Simulation summary

r2SCAN+rVV10 predicts that BOF (P6₃, no. 173) has a volume of the unit cell (Z = 6) of 172.8 Å³.

r2SCAN+rVV10 gives Li₂MgSe₂ (P3m1, no. 156) a volume of the unit cell (5 atoms) of 100.9 Å³ and a volume per atom of 20.17 Å³.

HSEsol gives CoPt₅Ni₂ (I4/mmm, no. 139) a volume of the unit cell of 221.0 Å³, a number of formula units Z of 2 and a volume per atom of 13.81 Å³.

PET-OMat-S (machine-learned potential) gives SnSi₁₁ (C222, no. 21) a volume of the unit cell (24 atoms) of 395.6 Å³.